Computed values

With r2SCAN+rVV10, we obtain for YBiOSe2 (P4/nmm, no. 129) an exfoliation energy of 32.5 meV/Å², an exfoliation energy of 52 meV/atom, a layer ionisation energy of 5.21 eV and a layer electron affinity of 4.05 eV.